DFT results

crystal	symmetry	case	functional	result
Sr3As2	Pnma	at 300 K	r2SCAN+rVV10	third-order force as a percentage of the second-order force for classical thermal displacements 17; four-phonon percentage of the total scattering rate of heat-carrying phonons 7; percentage of lattice thermal conductivity from wave-like tunnelling 14
Ba3Se2S	C2/c, No. 15	calculated at 300 K	r2SCAN+rVV10	third-order force as a percentage of the second-order force for classical thermal displacements 18; four-phonon percentage of the total scattering rate of heat-carrying phonons 9
C54-TiSi2	-	calculated at 600 K	DFT (r2SCAN)	third-order force as a percentage of the second-order force for classical thermal displacements 20; four-phonon percentage of the total scattering rate of heat-carrying phonons 24; percentage of lattice thermal conductivity from wave-like tunnelling 2
Cu2CdSnTeSe3	Cm, No. 8	calculated at 300 K	r2SCAN+rVV10	third-order force as a percentage of the second-order force for classical thermal displacements 23; four-phonon percentage of the total scattering rate of heat-carrying phonons 18; percentage of lattice thermal conductivity from wave-like tunnelling 3
ordered Ba0.75Sr0.25S	Cmmm, No. 65	calculated at 600 K	r2SCAN+rVV10	third-order force as a percentage of the second-order force for classical thermal displacements 27; four-phonon percentage of the total scattering rate of heat-carrying phonons 12; percentage of lattice thermal conductivity from wave-like tunnelling 6
NaCaVO4	Cmcm, No. 63	calculated at 300 K	DFT (r2SCAN)	third-order force as a percentage of the second-order force for classical thermal displacements 16; four-phonon percentage of the total scattering rate of heat-carrying phonons 22; percentage of lattice thermal conductivity from wave-like tunnelling 20
CaCuN	P4_2/mmc, No. 131	calculated at 300 K	DFT (r2SCAN)	third-order force as a percentage of the second-order force for classical thermal displacements 18; four-phonon percentage of the total scattering rate of heat-carrying phonons 19; percentage of lattice thermal conductivity from wave-like tunnelling 3
beta-FeB	-	calculated at 600 K	DFT (r2SCAN)	third-order force as a percentage of the second-order force for classical thermal displacements 21; four-phonon percentage of the total scattering rate of heat-carrying phonons 13; percentage of lattice thermal conductivity from wave-like tunnelling 1
Ca3SbP	Pmmn, No. 59	calculated at 300 K	r2SCAN+rVV10	third-order force as a percentage of the second-order force for classical thermal displacements 18; four-phonon percentage of the total scattering rate of heat-carrying phonons 19; percentage of lattice thermal conductivity from wave-like tunnelling 11
wurtzite BeTe	-	calculated at 300 K	DFT (r2SCAN)	third-order force as a percentage of the second-order force for classical thermal displacements 17; four-phonon percentage of the total scattering rate of heat-carrying phonons 10; percentage of lattice thermal conductivity from wave-like tunnelling 0.00
Zr3Te	I-4, No. 82	calculated at 600 K	DFT (r2SCAN)	third-order force as a percentage of the second-order force for classical thermal displacements 21; four-phonon percentage of the total scattering rate of heat-carrying phonons 7; percentage of lattice thermal conductivity from wave-like tunnelling 14
P2TeO7	P-1, No. 2	calculated at 300 K	r2SCAN+rVV10	third-order force as a percentage of the second-order force for classical thermal displacements 13; four-phonon percentage of the total scattering rate of heat-carrying phonons 19; percentage of lattice thermal conductivity from wave-like tunnelling 17